First-principles data

YCo2NiGa4 (space group R-3m)
functional: MACE-MPA-0 (machine-learned potential)
unit-cell volume (hexagonal axes): 365.5 Å³
number of atoms in the cell: 24
volume per atom: 15.23 Å³

Sr2ZrTiO6 (space group Pmm2, No. 25)
functional: r2SCAN
unit-cell volume: 132.7 Å³
number of atoms in the cell: 10
volume per atom: 13.27 Å³

ZrTiNi2Si2 (space group R3m, No. 160)
functional: PBEsol
unit-cell volume (hexagonal axes, 18 atoms): 269.5 Å³

Cs2NaCrF6 (space group Fm-3m)
functional: LDA+U
unit-cell volume (Z = 4): 601.6 Å³
volume per atom: 15.04 Å³

Zn(NH2)F (space group P212121, No. 19)
functional: HSE06
unit-cell volume: 233.2 Å³
number of atoms in the cell: 20

Ca3Pd2H7 (space group I4/mmm, No. 139)
functional: r²SCAN+rVV10
unit-cell volume (24 atoms): 273.4 Å³
volume per atom: 11.39 Å³

Cd4BeSeTe4 (space group I-4m2, No. 119)
functional: SOGGA
unit-cell volume (20 atoms): 600.2 Å³

FePdPt2 (space group P4/mmm, No. 123)
functional: EAM (force field)
remark: not the ground state
unit-cell volume (4 atoms): 55.45 Å³

Ba3MoO6 (space group R-3, No. 148)
functional: HSE06
unit-cell volume (hexagonal axes): 1094 Å³
number of formula units Z: 6
volume per atom: 18.23 Å³

La2GaAl2 (space group C2/m)
functional: r2SCAN
unit-cell volume: 526.4 Å³
number of atoms in the cell: 20

ScZr4 (space group I4/m, No. 87)
functional: TM
unit-cell volume: 230.1 Å³
number of formula units Z: 2

Cu4BN2Cl (space group P4/mmm, No. 123)
functional: PET-MAD-S 1.6 (machine-learned potential)
unit-cell volume (Z = 1): 96.38 Å³